First-principles data

compound; space group; system; method; result
TlAu3O6 (thallium gold oxide); C2/m; -; r²SCAN+rVV10; "exfoliation energy normalised by in-plane area 34.5 meV Å⁻²; layer exfoliation energy (ΔE_exf) 139 meV/atom; ionisation energy I of the free-standing layer 6.83 eV"
ScSnTe3 (scandium tin telluride); P2_1/m; -; r²SCAN+rVV10; "exfoliation energy normalised by in-plane area 19.0 meV Å⁻²; non-dispersion part of the exfoliation energy 4.35 meV Å⁻²"
TaTe2 (tantalum telluride); P6_3/mmc; layer: kind 2 of 2; r²SCAN+rVV10; "exfoliation energy normalised by in-plane area 24.0 meV Å⁻²; layer exfoliation energy (ΔE_exf) 95 meV/atom; ionisation energy I of the free-standing layer 5.25 eV"
Ba-Rh-Ga compound BaRhGa; P4/nmm; -; r²SCAN+rVV10; "exfoliation energy normalised by in-plane area 31.2 meV Å⁻²; layer exfoliation energy (ΔE_exf) 103 meV/atom; work function of the layer 2.23 eV; monolayer thickness between outermost atomic centers 4.96 Å; strain ε of the layer when freed from the bulk -0.8 %"
ordered CrBr1.5Cl1.5; R3; -; r²SCAN+U+rVV10; exfoliation energy normalised by in-plane area 13.2 meV Å⁻²
Sb2Se3; R-3m; -; r²SCAN+rVV10; "exfoliation energy normalised by in-plane area 19.7 meV Å⁻²; layer exfoliation energy (ΔE_exf) 55 meV/atom; ionisation energy I of the free-standing layer 5.59 eV"
Mn2TaSe6 (manganese tantalum selenide); R-3; -; r²SCAN+rVV10; "exfoliation energy normalised by in-plane area 22.4 meV Å⁻²; non-dispersion part of the exfoliation energy 5.4 meV Å⁻²"
NaV3Br8 (sodium vanadium bromide); R-3m; -; r²SCAN+U+rVV10; "exfoliation energy normalised by in-plane area 12.7 meV Å⁻²; layer exfoliation energy (ΔE_exf) 55 meV/atom; work function of the layer 6.02 eV; M_tot (monolayer) 8 μB per formula unit"